{"compound": "cubic K3Sb", "system": "samarium atom occupying a potassium lattice site (Sm_K), 8c site at fractional coordinates (0.25, 0.25, 0.25), growth optimized for forming this defect", "method": "r2SCAN+rVV10 with HSE06 band edges", "remark": "further charges may be stable", "ΔH_f (E_F = E_VBM + E_g/2) [eV]": -0.09}
{"compound": "CrSrO4", "space_group": "I41/amd, No. 141", "method": "r2SCAN", "K/G": 3.26, "speed of longitudinal sound waves [km s⁻¹]": 5.08, "shear wave velocity [km s⁻¹]": 2.37, "average elastic wave velocity v_m [km s⁻¹]": 2.67, "Debye temp. [K]": 319, "minimum lattice thermal conductivity κ_min [W m-1 K-1]": 0.88}
{"compound": "ordered RbBa0.5Sr0.5Cl3", "space_group": "P21/c, No. 14", "method": "r2SCAN+rVV10", "average electron effective mass [m₀]": 0.44}
{"compound": "ullmannite-type PdSbTe", "system": "Sb-121 Moessbauer spectrometry", "method": "r2SCAN", "isomer shift at Sb nuclei (InSb standard) [mm/s]": -2.42, "eQV_zz(Sb) [mm/s]": -9.34, "zz component of the Sb electric-field-gradient tensor in its principal axis system [×10²¹ V/m²]": 21.3, "electric field gradient asymmetry η at the antimony nucleus": 0.00}
{"compound": "TaAgO3", "space_group": "C2/m, No. 12", "method": "HSE06", "calculated E_g [eV]": 3.26}
{"compound": "VTi3B4", "space_group": "Cm, No. 8", "system": "under uniaxial strain of -0.75% in the [100] direction", "method": "PBEsol", "N(E) within ~0.2 eV of E_F [states/eV per atom]": 0.492, "strain energy [meV atom⁻¹]": 0.914, "applied uniaxial stress (σ > 0 for tension) [GPa]": -3.015}
{"compound": "alpha-FeP4", "system": "nitrogen atom occupying a phosphorus lattice site (N_P), 4e site (0.35, 0.11, 0.15)", "method": "r2SCAN with HSE06 band edges", "unpaired-electron count n_unp at a net charge of +1": 1, "unpaired-electron count n_unp at a net charge of 0": 0.00, "unpaired-electron count n_unp at a net charge of -1": 1}
{"compound": "AgSrBr2Cl", "space_group": "P21/m, No. 11", "method": "r2SCAN+rVV10", "effective hole mass parallel to b [m₀]": 0.88, "effective mass of holes in the a direction [m₀]": 3.5}
{"compound": "ordered W0.25Mo0.75SSe0.5Te0.5", "space_group": "P3m1, No. 156", "system": "P3m1 ordering, 4% unlike pairs", "method": "PET-OMat-S+D3(BJ) (machine-learned potential)", "formation energy from the elements [eV/atom]": -0.69}
{"compound": "LuScTe2BrCl", "space_group": "Pmm2", "system": "-1.5% biaxial strain in the (001) plane", "method": "PET-OMAD-S+D3(BJ) (machine-learned potential)", "lowest optical phonon frequency at Γ (imaginary shown as negative) [cm-1]": 31.48}
{"compound": "Ba2PN3", "space_group": "P-1", "method": "r2SCAN", "single-crystal elastic constant C44 [GPa]": 47.3, "single-crystal elastic constant C55 [GPa]": 31.7, "single-crystal elastic constant C66 [GPa]": 15.1, "single-crystal elastic constant C14 [GPa]": -2.5, "single-crystal elastic constant C15 [GPa]": 1.2, "single-crystal elastic constant C16 [GPa]": -2.4}
{"compound": "Ta2SrO6", "space_group": "Pnma, No. 62", "system": "neutral strontium vacancy (V_Sr), Sr-rich conditions", "method": "r2SCAN", "formation energy without structural relaxation [eV]": 11.84, "change in net magnetisation [μ_B]": 2}
{"compound": "Al2SnB2O6F2", "space_group": "I41/amd, No. 141", "system": "hydrogen interstitial (H_i), growth conditions giving the lowest defect formation energy", "method": "r2SCAN with HSE06 band edges", "formation energy in the +1 charge state with the Fermi level at the valence band maximum [eV]": -0.69, "formation energy in the 0 charge state with the Fermi level at the valence band maximum [eV]": 2.49, "formation energy in the -1 charge state with the Fermi level at the valence band maximum [eV]": 5.24}
{"compound": "NaCs2AsO4", "space_group": "P21/m, No. 11", "system": "hole transport", "method": "r2SCAN + spin-orbit coupling", "remark": "The holes are so heavy that they may hop rather than move in bands, which the calculation assumes", "Seebeck coefficient (1e+18 cm⁻³ doping, 300 K) [uV/K]": 765, "Seebeck coefficient (1e+19 cm⁻³ doping, 300 K) [uV/K]": 567, "Seebeck coefficient (1e+20 cm⁻³ doping, 300 K) [uV/K]": 370, "Seebeck coefficient (1e+21 cm⁻³ doping, 300 K) [uV/K]": 185}
{"compound": "Fm-3m LaP(100)/Fd-3m Ge(100)", "method": "r2SCAN+rVV10", "interfacial work of separation [J/m^2]": 1.27, "closest atomic contact across the interface [angstrom]": 2.36, "dipole potential step across the interface [eV]": -0.955}
{"compound": "WN", "space_group": "Cm, No. 8", "method": "PBEsol + spin-orbit coupling", "temperature coefficient of resistance (TCR) at 300 K [% per K]": 0.45, "volume resistivity at 77 K [uOhm cm]": 3.2, "electrical resistivity ρ at 300 K of a 8 nm wire oriented along the most favourable of the three axes [uOhm cm]": 52, "current-weighted MFP at 300 K [nm]": 16, "transport relaxation time τ_tr (Drude model, 300 K) [fs]": 35, "electronic thermal conductivity from the Wiedemann–Franz law at 300 K [W m-1 K-1]": 26}